{"compound": "La2 Pd3 Pt1 Sn2", "space_group": "P3m1", "method": "r²SCAN", "width of the energy range where the principal components of Re ε differ in sign [eV]": 0.00, "avg. Im ε_inter for λ from 800 to 2500 nm": 18}
{"compound": "CaYAl", "space_group": "P63/mmc", "method": "r²SCAN", "3d-projected local density of states at the Fermi level per eV per calcium atom": 0.16, "4d-projected local density of states at the Fermi level per eV per yttrium atom": 0.23, "3p-projected local density of states at the Fermi level per eV per aluminum atom": 0.17}
{"compound": "Cr4ZrSe8", "space_group": "P-3m1", "system": "+0.75% biaxial strain in the (0001) plane", "method": "PBEsol+DMFT", "largest long-lived d-shell local moment in the paramagnetic state [Bohr magnetons]": 3.061, "max. d-shell μ_inst [Bohr magnetons]": 3.320}
{"compound": "Ag3 Cl1 Se4", "space_group": "R3m", "method": "HSEsol", "enthalpy of formation [eV per atom]": -0.18}
{"compound": "Al3 Au1 Y1", "space_group": "Pnma", "method": "r²SCAN", "bare conduction-electron plasma energy Ep [eV]": 3.39, "unscreened plasma energy (minimum over polarisation directions) [eV]": 2.52, "lowest plasmon excitation energy [eV]": 14.70, "solar-weighted absorptance of an optically thick sample [%]": 41, "VLT (10 nm film) [%]": 16, "width of the energy range where the principal components of Re ε differ in sign [eV]": 0.00}
{"compound": "Al2 Mg1 Te4", "space_group": "I-42m", "system": "temp. 300 K", "method": "r2SCAN+rVV10", "size of cubic forces relative to harmonic forces in per cent for classical thermal motion": 19, "four-phonon percentage of the total scattering rate of heat-carrying phonons": 10, "percentage contribution of tunneling to thermal conductivity": 1}
{"compound": "Gd2 O5 Ti1", "space_group": "P2_1/c", "system": "temp. 600 K", "method": "r²SCAN", "a-axis lattice thermal conductivity of a single 100 nm grain [W m⁻¹ K⁻¹]": 1.3, "κL along b in a single 100 nm grain [W m⁻¹ K⁻¹]": 1.8, "c-axis lattice thermal conductivity of a single 100 nm grain [W m⁻¹ K⁻¹]": 1.4}
{"compound": "D03 Cu3Sn", "method": "r²SCAN", "enthalpy of formation [eV per atom]": 0.08, "observed": "Cu3Sn (ε): formation enthalpy -0.081 eV/atom (298 K)"}